First-principles data

| Formula | Space group | Case | Method | Result |
|---|---|---|---|---|
| galenobismutite (Bi2PbS4) | - | - | AMSET without the carriers' screening of phonons (r2SCAN's bands fitted to HSE06's, with spin-orbit coupling) | μp at 600 K from AMSET 12 cm²/Vs; maximum p-type power factor at 600 K from AMSET 4.5 μW/(cm K²); S (AMSET, p = 10¹⁹ cm⁻³, T = 600 K) 350 μV K⁻¹; peak p-type ZT at 600 K with an assumed lattice thermal conductivity 0.24; hole mobility μh at 600 K along the second-highest-mobility axis (AMSET) 10 cm²/Vs; inverse hole lifetime due to polar phonons in the impurity-free crystal at 600 K 245.1 per ps |
| MgGe3Te4 | R3m, #160 | temperature: 600, bands: hse06, carriers: holes, doping: 19 | AMSET without the carriers' screening of phonons (r2SCAN's bands fitted to HSE06's, with spin-orbit coupling) | μp at 600 K from AMSET 142 cm²/Vs; hole mobility μh at 600 K along the second-highest-mobility axis (AMSET) 139 cm²/Vs; polar optical phonon (POP) fraction of intrinsic hole scattering at 600 K 88 %; inverse hole lifetime due to polar phonons in the impurity-free crystal at 600 K 45.8 per ps; hole drift mobility μ computed using AMSET at a carrier density of 10¹⁹ cm⁻³ and 600 K 135 cm²/Vs; AMSET electrical conductivity at 600 K for a hole concentration of 10¹⁹ cm⁻³ 216 S/cm |
| ZnSr3ON2 | P4/mmm, #123 | - | AMSET without the carriers' screening of phonons (r2SCAN's bands fitted to HSE06's, with spin-orbit coupling) | μp at 600 K from AMSET 3 cm²/Vs; maximum p-type power factor at 600 K from AMSET 3.9 μW/(cm K²); S (AMSET, p = 10¹⁹ cm⁻³, T = 600 K) 427 μV K⁻¹; peak p-type ZT at 600 K with an assumed lattice thermal conductivity 0.19; hole mobility μh at 600 K along the second-highest-mobility axis (AMSET) 4 cm²/Vs; inverse hole lifetime due to polar phonons in the impurity-free crystal at 600 K 527.8 per ps |
| Y2SeS2 | Immm, #71 | - | AMSET without the carriers' screening of phonons (r2SCAN's bands fitted to HSE06's, with spin-orbit coupling) | μp at 600 K from AMSET 6 cm²/Vs; maximum p-type power factor at 600 K from AMSET 5.2 μW/(cm K²); S (AMSET, p = 10¹⁹ cm⁻³, T = 600 K) 427 μV K⁻¹; peak p-type ZT at 600 K with an assumed lattice thermal conductivity 0.27; hole mobility μh at 600 K along the second-highest-mobility axis (AMSET) 6 cm²/Vs; inverse hole lifetime due to polar phonons in the impurity-free crystal at 600 K 332.7 per ps |